{"compound": "Bi3(TeO6)(BO3)", "space_group": "P63", "method": "HSE06", "cell volume V [Å³]": 397.6, "number of formula units Z": 2}
{"compound": "cesium rubidium bismuth fluoride Cs2RbBiF6", "space_group": "Fm-3m", "method": "PET-MAD-S 1.6 (machine-learned potential)", "unit cell volume [Å³]": 941.9, "number of atoms in the cell": 40}
{"compound": "hafnium tantalum zirconium germanide HfTaZr2Ge2", "space_group": "P4mm", "method": "MS-B86bl", "unit cell volume [Å³]": 112.4, "number of atoms in the cell": 6}
{"compound": "PbMgAsO4F", "space_group": "C2/c", "method": "HSE06", "volume of the unit cell (Z = 4) [Å³]": 429.2}
{"compound": "Ta2TiNb12", "space_group": "I4/m", "method": "PBEsol", "cell volume [Å³]": 523.5, "number of formula units Z": 2}
{"compound": "spinel ZnFe2O4", "space_group": "Fd-3m", "method": "vdW-DF2", "volume of the unit cell (Z = 8) [Å³]": 646.2, "volume per atom [Å³]": 11.54}
{"compound": "In2SbBi", "space_group": "P4mm", "method": "PBE+D3(BJ)", "volume of the conventional unit cell (Z = 3) [Å³]": 341.6}
{"compound": "aluminum tin vanadium oxide AlSn2VO8", "space_group": "I-4", "method": "PBE", "unit cell volume (24 atoms) [Å³]": 255.6, "volume per atom [Å³]": 10.65}
{"compound": "La2Pt4In3 intermetallic", "space_group": "Cmce", "method": "r2SCAN", "unit cell volume [Å³]": 775.8, "number of formula units Z": 4, "volume per atom [Å³]": 21.55}
{"compound": "potassium lutetium indium bromide KLuIn2Br6", "space_group": "R3", "method": "HSE06", "volume of the unit cell (hexagonal axes) [Å³]": 1167, "number of formula units Z": 3, "volume per atom [Å³]": 38.89}
{"compound": "manganese boride Mn5B2", "space_group": "C2/c", "method": "PBEsol", "cell volume V (28 atoms) [Å³]": 254.4}
{"compound": "V4CrMo", "space_group": "Cmmm", "method": "r2SCAN", "unit cell volume [Å³]": 159.4, "number of formula units Z": 2}
{"compound": "niobium titanium zirconium nitride Nb2TiZr2N5", "space_group": "R3m", "method": "PBEsol", "conventional cell volume (hexagonal axes) [Å³]": 322.3, "number of atoms in the cell": 30, "volume per atom [Å³]": 10.74}
{"compound": "copper zirconium selenide Cu4ZrSe4", "space_group": "R3m", "method": "HSE06", "cell volume V (hexagonal axes, 27 atoms) [Å³]": 588.6, "volume per atom [Å³]": 21.80}
{"compound": "zirconium carbide Zr7C2", "space_group": "P-3m1", "method": "r2SCAN", "unit-cell volume (Z = 6) [Å³]": 1051}
{"compound": "molybdenum monocarbide", "space_group": "F-43m", "method": "LDA", "conventional cell volume (8 atoms) [Å³]": 99.02, "volume per atom [Å³]": 12.38}